First-principles data

r²SCAN+rVV10 run on C₁₃H₁₆F₃NO (P-1) finished: hole effective mass m_h* at 5° from [100] = 12 mₑ, effective mass of holes at 8° to the b-axis = 34 mₑ
PET-OMAD-S+D3(BJ) (machine-learned potential) run on BeSe (P4/nmm) finished: lowest optical phonon frequency at Γ (imaginary shown as negative) = 136.2 1/cm
DFT (r2SCAN) run on Sc₈P₃NSe₄ (R-3m) finished: avg. Im ε_inter for λ from 800 to 2500 nm = 7.7
r²SCAN+U run on Cs₂Cu₃CoF₁₂ (C2/m) finished: V/N = 15.0 Å³/atom
r²SCAN+rVV10 with HSE06 band edges run on FeAs₂(101) on cubic SrZrO₃(100) finished: VBO (FeAs₂ relative to SrZrO₃) = 2.38 eV, CBO (FeAs₂ relative to SrZrO₃) = -1.14 eV
DFT (r2SCAN) run on ordered Mg₀.₅Cd₀.₅S (Pna2₁) finished: average Bader charge of Mg = 1.68 e, average Bader charge of Cd = 0.95 e, average Bader charge of S = -1.31 e
r²SCAN with spin–orbit coupling run on Lu₃TaO₇ (P-1), electron transport finished: thermopower S with 1e+18 carriers/cm³ at 600 K = -720 uV/K, thermopower S with 1e+19 carriers/cm³ at 600 K = -522 uV/K, thermopower S with 1e+20 carriers/cm³ at 600 K = -324 uV/K, thermopower S with 1e+21 carriers/cm³ at 600 K = -133 uV/K
DFT (r2SCAN) run on La3Ir4Ga2 (C2/m) finished: imaginary part of the interband dielectric function at 0.5 eV = 66, imaginary part of the interband dielectric function at 0.75 eV = 37, imaginary part of the interband dielectric function at 1 eV = 32, imaginary part of the interband dielectric function at 1.25 eV = 29, imaginary part of the interband dielectric function at 1.5 eV = 25, imaginary part of the interband dielectric function at 2 eV = 20
DFT (r2SCAN) run on NbRu₄CuAl₄ (Amm2) finished: V/N = 13.7 Å³/atom
r²SCAN+rVV10 run on Ba₅SiAt₄ (I4/m) finished: Ba 5d partial density of states at the Fermi level per eV per Ba atom = 0.87, Si 3p partial density of states at the Fermi level per eV per Si atom = 0.12, At 6p partial density of states at the Fermi level per eV per At atom = 0.038
G0W0@PBE run on c-Zr3N4 (I-43d), on the r2SCAN structure finished: computed minimum direct band gap = 1.46 eV; vs measured: band gap = 1.6 eV (cubic Th3P4 type, direct; spectroscopy combined with theory, soft X-ray spectroscopy)
MEAM (force field) run on B20 PdAl finished: lowest optical phonon frequency at Γ (imaginary shown as negative) = 92.67 1/cm